First-principles data

r²SCAN gives GdRu<sub>2</sub>Si [Cmcm, orthorhombic] a theoretical band gap of 0.0 eV.

r²SCAN predicts that ErPdSn [P-62m, hexagonal] (no spin) (remark: 4f levels left out) has a theoretical band gap of 0.0 eV.

PBE0 gives Ba(IO<sub>3</sub>)<sub>2</sub>·H<sub>2</sub>O [C2/c, monoclinic] a theoretical band gap of 6.1 eV.

HSE06 predicts that As<sub>4</sub>Br<sub>4</sub>Cd<sub>5</sub>Hg<sub>3</sub> [Pmm2, orthorhombic] has a theoretical band gap of 1.9 eV.

LDA (VWN) gives Te<sub>4</sub>TiZr [P2/m, monoclinic] a theoretical band gap of 0.0 eV.

r²SCAN+rVV10 predicts that AlAs<sub>4</sub>In<sub>3</sub> [I-42m, tetragonal] has a theoretical band gap of 0.7 eV.

r²SCAN+rVV10 predicts that ThCr2Ge2C [P4/mmm] has a theoretical band gap of 0.0 eV.

LAK predicts that F<sub>8</sub>Na<sub>2</sub>U [I4/mmm, tetragonal] has a theoretical band gap of 3.4 eV.

r²SCAN gives CuF<sub>6</sub>Rh [R-3, rhombohedral] a theoretical band gap of 0.3 eV.

HSE06 gives CrLa<sub>3</sub>S<sub>6</sub> [Pnnm, orthorhombic] a theoretical band gap of 1.1 eV.

HSE06 gives AuCuZn<sub>2</sub> [P4/mmm, tetragonal] (on the lattice of Pt2AuCu) a theoretical band gap of 0.0 eV.

HSE06 predicts that C<sub>36</sub>H<sub>30</sub>Br<sub>2</sub>MnO<sub>2</sub>P<sub>2</sub> [P1, triclinic] has a theoretical band gap of 4.2 eV.

HSE06 predicts that Ag<sub>3</sub>Cl<sub>8</sub>Hg<sub>2</sub> [C2/m, monoclinic] has a theoretical band gap of 0.0 eV.

r²SCAN gives beta-potassium carbonate a theoretical band gap of 4.6 eV.

HSE06 predicts that AlNi<sub>3</sub>U<sub>2</sub> [P6<sub>3</sub>/mmc, hexagonal] has a theoretical band gap of 0.0 eV.

r²SCAN predicts that Bi<sub>2</sub>O<sub>9</sub>Si<sub>3</sub> [P6<sub>3</sub>/m, hexagonal] (at 2 GPa) has a theoretical band gap of 4.2 eV.